At the r²SCAN level, InGa3P4 (space group Amm2) shows a conventional cell volume of 364.2 Å³ and a number of formula units Z of 2. At the MACE-MPA-0 (machine-learned potential) level, CsAlS2 (space group R-3m, No. 166) shows a volume of the conventional unit cell (hexagonal axes) of 283.1 Å³ and a number of atoms in the cell of 12. According to GGA-PBEsol, V3B2 (space group Cmcm, No. 63) has a conventional cell volume of 205.7 Å³, a number of formula units Z of 4 and a volume per atom of 10.28 Å³. At the r²SCAN level, AuZn3 (space group Pmmn, No. 59) shows a cell volume V (Z = 2) of 118.4 Å³ and a volume per atom of 14.80 Å³. At the r2SCAN+rVV10 level, TlZnI3 (space group P1, No. 1) shows a unit-cell volume (10 atoms) of 393.8 Å³. At the HSEsol level, SrCd7Zn8Te12Se4 (space group P1, No. 1) shows a volume of the conventional unit cell (32 atoms) of 943.7 Å³. According to r2SCAN+rVV10, La4Pb (space group I4/m, No. 87) has a cell volume V (10 atoms) of 328.6 Å³ and a volume per atom of 32.86 Å³. At the r2SCAN+rVV10 level, Sc2RhPt (space group P4/mmm, No. 123) shows a cell volume (Z = 1) of 67.82 Å³.